Calculated properties

Calculations on half-Heusler BiPtDy with r2SCAN yield a 50 K vibrational entropy of 21.0 J/(mol K), a 100 K vibrational entropy of 57.0 J/(mol K), a 200 K vibrational entropy of 103.8 J/(mol K), a 298 K vibrational entropy of 132.9 J/(mol K), a 600 K vibrational entropy of 184.5 J/(mol K) and a 1000 K vibrational entropy of 222.6 J/(mol K).
Experiment gives NbB2 (P6/mmm) a Sommerfeld coefficient of 2.361 mJ/(mol K²). With PBEsol+DMFT, we obtain for NbB₂ (space group R-3m) a linear specific heat coefficient γ of 0.852 mJ/(mol K²).
With PBEsol+DMFT, we obtain for Hf3V (space group Fm-3m) a linear specific heat coefficient γ of 43.40 mJ/(mol K²).
In experiments on La2Se3 (cubic, I-43d), the standard entropy is 202.2 J/(mol K) (298 K). With r2SCAN+rVV10, we obtain for La₂Se₃ (space group P2₁/m) a 50 K vibrational entropy of 28.5 J/(mol K), a 100 K vibrational entropy of 82.0 J/(mol K), a 200 K vibrational entropy of 157.0 J/(mol K), a 298 K vibrational entropy of 204.5 J/(mol K), a 600 K vibrational entropy of 290.0 J/(mol K) and a 1000 K vibrational entropy of 353.5 J/(mol K).
With r2SCAN, we obtain for Sn₄GaPt₃Y₂ (space group P-4m2) a formation energy relative to the convex hull of 145 meV/atom, a cohesive energy of the solid of 4.84 eV/atom, a density of states at the Fermi level of 0.24 per eV per atom, a band-structure Sommerfeld coefficient γ_band of 5.6 mJ/(mol K²), a theoretical density of 10.02 g/cc and a formation energy per atom including spin-orbit coupling of -0.709 eV/atom.
With r2SCAN+rVV10, we obtain for Y4SnTe4 (space group C2/m) a C_V at 50 K of 101.7 J/(mol K), a C_V at 100 K of 176.4 J/(mol K), a C_V at 200 K of 210.6 J/(mol K), a C_V at 298 K of 217.8 J/(mol K), a C_V at 600 K of 223.2 J/(mol K) and a C_V at 1000 K of 224.1 J/(mol K).
Calculations on Nb2V4Sn3C3 (space group C2/c) with r2SCAN yield a formation energy relative to the convex hull of 45 meV/atom, a cohesive energy of the solid of 5.75 eV/atom, a density of states at the Fermi level of 0.52 per eV per atom, a band-structure Sommerfeld coefficient γ_band of 14.8 mJ/(mol K²), a theoretical density of 7.53 g/cc and a formation energy per atom including spin-orbit coupling of -0.403 eV/atom.
Calculations on ZnCa₂Sb₂ (space group Ibam) with r2SCAN+rVV10 yield a 50 K vibrational entropy of 26.5 J/(mol K), a 100 K vibrational entropy of 77.0 J/(mol K), a 200 K vibrational entropy of 150.5 J/(mol K), a 298 K vibrational entropy of 197.5 J/(mol K), a 600 K vibrational entropy of 283.0 J/(mol K) and a 1000 K vibrational entropy of 346.5 J/(mol K).
With r2SCAN, we obtain for Ni4Pd3Pt2 (space group C2/m) a formation energy relative to the convex hull of 31 meV/atom, a cohesive energy of the solid of 4.74 eV/atom, a density of states at the Fermi level of 0.83 per eV per atom, a band-structure Sommerfeld coefficient γ_band of 17.55 mJ/(mol K²), a theoretical density of 13.07 g/cc and a formation energy per atom including spin-orbit coupling of -0.037 eV/atom.
Calculations on ZnPt₃Y₄ (space group Pmm2) with r2SCAN yield a formation energy relative to the convex hull of 0.0 meV/atom, a cohesive energy of the solid of 5.49 eV/atom, a density of states at the Fermi level of 0.57 per eV per atom, a band-structure Sommerfeld coefficient γ_band of 10.72 mJ/(mol K²), a theoretical density of 9.32 g/cc and a formation energy per atom including spin-orbit coupling of -1.099 eV/atom.
With r2SCAN, we obtain for ScO (space group Pmmn) a formation energy relative to the convex hull of 76 meV/atom, a cohesive energy of the solid of 6.57 eV/atom, a density of states at the Fermi level of 0.21 per eV per atom, a band-structure Sommerfeld coefficient γ_band of 0.98 mJ/(mol K²) and a theoretical density of 3.52 g/cc.
Calculations on Al₅GaFe₄ (space group P4/mmm) with PBEsol+DMFT yield a linear specific heat coefficient γ of 33.62 mJ/(mol K²).
With r2SCAN, we obtain for Cu₂SrLi₂Sb₂ (space group R-3m) a formation energy relative to the convex hull of 7 meV/atom, a cohesive energy of the solid of 3.19 eV/atom, a density of states at the Fermi level of 0.11 per eV per atom, a band-structure Sommerfeld coefficient γ_band of 1.82 mJ/(mol K²), a theoretical density of 5.24 g/cc and a formation energy per atom including spin-orbit coupling of -0.641 eV/atom.
With r2SCAN, we obtain for RhRu₂Ti₃ (space group P4/mmm) a formation energy relative to the convex hull of 7 meV/atom, a cohesive energy of the solid of 6.17 eV/atom, a density of states at the Fermi level of 0.52 per eV per atom, a band-structure Sommerfeld coefficient γ_band of 7.38 mJ/(mol K²) and a theoretical density of 8.56 g/cc.
Calculations on RhInSr₃O₆ (space group R-3c) with r2SCAN yield a 50 K vibrational entropy of 15 J/(mol K), a 100 K vibrational entropy of 65 J/(mol K), a 200 K vibrational entropy of 168 J/(mol K), a 298 K vibrational entropy of 252 J/(mol K), a 600 K vibrational entropy of 425 J/(mol K) and a 1000 K vibrational entropy of 560 J/(mol K).
With r2SCAN, we obtain for Zn₂Rh₃Sc (space group P-3m1) a formation energy relative to the convex hull of 14 meV/atom, a cohesive energy of the solid of 4.58 eV/atom, a density of states at the Fermi level of 0.41 per eV per atom, a band-structure Sommerfeld coefficient γ_band of 5.82 mJ/(mol K²) and a theoretical density of 9.41 g/cc.
With r2SCAN, we obtain for NbO (space group Pm-3m) a specific heat capacity at 300 K of 0.376 kJ/(kg K) and an electronic heat capacity of 0.4 J/(mol K).
Calculations on BiGeF7 (space group P21) with r2SCAN yield a 50 K vibrational entropy of 23.4 J/(mol K), a 100 K vibrational entropy of 70.2 J/(mol K), a 200 K vibrational entropy of 158.4 J/(mol K), a 298 K vibrational entropy of 227.7 J/(mol K), a 600 K vibrational entropy of 369.0 J/(mol K) and a 1000 K vibrational entropy of 479.7 J/(mol K).
Calculations on In₃AuPt₄Ba₂ (space group P-4m2) with r2SCAN yield a formation energy relative to the convex hull of 61 meV/atom, a cohesive energy of the solid of 4.46 eV/atom, a density of states at the Fermi level of 0.45 per eV per atom, a band-structure Sommerfeld coefficient γ_band of 10.7 mJ/(mol K²), a theoretical density of 11.01 g/cc and a formation energy per atom including spin-orbit coupling of -0.677 eV/atom.
Calculations on AlCr₂VB₄ (space group Pmmm) with r2SCAN yield a formation energy relative to the convex hull of 0.0 meV/atom, a cohesive energy of the solid of 5.56 eV/atom, a density of states at the Fermi level of 0.42 per eV per atom, a band-structure Sommerfeld coefficient γ_band of 7.92 mJ/(mol K²) and a theoretical density of 5.29 g/cc.
With r2SCAN, we obtain for MgLaSi (space group C2/m) a formation energy relative to the convex hull of 66 meV/atom, a cohesive energy of the solid of 3.97 eV/atom, a density of states at the Fermi level of 0.39 per eV per atom, a band-structure Sommerfeld coefficient γ_band of 2.76 mJ/(mol K²) and a theoretical density of 4.27 g/cc.
Calculations on Na₂CsSi₁₇ (space group Fd-3m) with r2SCAN yield a formation energy relative to the convex hull of 0.0 meV/atom, a cohesive energy of the solid of 4.16 eV/atom, a density of states at the Fermi level of 0.26 per eV per atom, a band-structure Sommerfeld coefficient γ_band of 12.4 mJ/(mol K²) and a theoretical density of 2.70 g/cc.
Calculations on V₃LaO₉ (space group C222₁) with r2SCAN yield a C_V at 50 K of 58 J/(mol K), a C_V at 100 K of 121 J/(mol K), a C_V at 200 K of 196 J/(mol K), a C_V at 298 K of 237 J/(mol K), a C_V at 600 K of 292 J/(mol K) and a C_V at 1000 K of 312 J/(mol K).
Measurements on SnS2 (P-3m1) find a heat capacity of 70.12 J/(mol K) (298 K). Calculations on SnS₂ (space group R-3m) with r2SCAN+rVV10 yield a C_V at 50 K of 15.6 J/(mol K), a C_V at 100 K of 37.5 J/(mol K), a C_V at 200 K of 60.6 J/(mol K), a C_V at 298 K of 67.8 J/(mol K), a C_V at 600 K of 72.9 J/(mol K) and a C_V at 1000 K of 74.1 J/(mol K).
With r2SCAN, we obtain for TeSO₄ (space group Cc) a 50 K vibrational entropy of 16.2 J/(mol K), a 100 K vibrational entropy of 43.8 J/(mol K), a 200 K vibrational entropy of 93.0 J/(mol K), a 298 K vibrational entropy of 132.6 J/(mol K), a 600 K vibrational entropy of 219.0 J/(mol K) and a 1000 K vibrational entropy of 291.0 J/(mol K).
Calculations on CuBS₂ (space group P2₁) with PBEsol yield a lowest ω_opt(Γ) (< 0 if imaginary) of 97.83 cm⁻¹, a directionally averaged linear coefficient of thermal expansion (CTE) at 300 K of 13.27 ppm/°C, a thermodynamic Grüneisen parameter γ_th at 300 K of 1.306, a C_p at 300 K of 80.28 J/(mol K) and a S at 298.15 K of 91.96 J/(mol K).
With r2SCAN, we obtain for InPd₂Sr₅ (space group I4/mcm) a formation energy relative to the convex hull of 0.0 meV/atom, a cohesive energy of the solid of 2.97 eV/atom, a density of states at the Fermi level of 0.32 per eV per atom, a band-structure Sommerfeld coefficient γ_band of 6.00 mJ/(mol K²) and a theoretical density of 4.70 g/cc.
Calculations on wurtzite-stannite CdCu₂SiS₄ with r2SCAN yield a 50 K vibrational entropy of 30.4 J/(mol K), a 100 K vibrational entropy of 83.2 J/(mol K), a 200 K vibrational entropy of 173.6 J/(mol K), a 298 K vibrational entropy of 240.0 J/(mol K), a 600 K vibrational entropy of 370.4 J/(mol K) and a 1000 K vibrational entropy of 469.6 J/(mol K).
With r2SCAN, we obtain for Rh₉Y₂Ba (space group R-3m) a cohesive energy of the solid of 5.36 eV/atom, a density of states at the Fermi level of 0.97 per eV per atom, a band-structure Sommerfeld coefficient γ_band of 27.4 mJ/(mol K²) and a theoretical density of 9.72 g/cc.
Calculations on Ir₄₉Re₃Hf₁₂ (space group Fm-3m) with r2SCAN, harmonic yield a r2SCAN ratio of the top to the bottom of the first phonon gap (1 if gapless) of 1, a r2SCAN-calculated energy of zero-point motion of 26.7 meV/atom and a r²SCAN-calculated S_vib at 298 K of 2259 J/(mol K).
With r2SCAN, we obtain for Ru₂PdO₆ (space group P321) a formation energy relative to the convex hull of 38 meV/atom, a cohesive energy of the solid of 4.67 eV/atom, a density of states at the Fermi level of 0.33 per eV per atom, a band-structure Sommerfeld coefficient γ_band of 7.11 mJ/(mol K²) and a theoretical density of 7.19 g/cc.
Calculations on Sn₂AuHf₆ (space group P-62m) with r2SCAN yield a formation energy relative to the convex hull of 17 meV/atom, a cohesive energy of the solid of 5.74 eV/atom, a density of states at the Fermi level of 0.60 per eV per atom, a band-structure Sommerfeld coefficient γ_band of 12.78 mJ/(mol K²), a theoretical density of 12.9 g/cc and a formation energy per atom including spin-orbit coupling of -0.413 eV/atom.